Computed values

Pb3Li14Rb2O14 in Immm, orthorhombic, electrons in the conduction band by HSE06 + spin-orbit coupling => Seebeck coefficient at 600 K and a carrier concentration of 1e+18 cm⁻³ -512 μV K⁻¹, Seebeck coefficient at 600 K and a carrier concentration of 1e+19 cm⁻³ -316 μV K⁻¹, Seebeck coefficient at 600 K and a carrier concentration of 1e+20 cm⁻³ -139 μV K⁻¹, Seebeck coefficient at 600 K and a carrier concentration of 1e+21 cm⁻³ -36 μV K⁻¹